We ran r2SCAN on C3Ga3Ta2Zr4 (C2/c, No. 15) and found that its Fermi-level DOS including spin-orbit effects is 0.30 per eV per atom. We ran r2SCAN on Ag5Au2Zn12 (C2/m) and found that its Fermi-level DOS including spin-orbit effects is 0.23 per eV per atom. We ran r2SCAN on B2OsY (Pnma, No. 62) and found that its Fermi-level DOS including spin-orbit effects is 0.30 per eV per atom and its cohesive energy including spin-orbit coupling is 6.68 eV atom⁻¹. When MoNi5Pt6 (Cmmm, No. 65) is calculated with r2SCAN, the Fermi-level DOS including spin-orbit effects is 0.97 per eV per atom.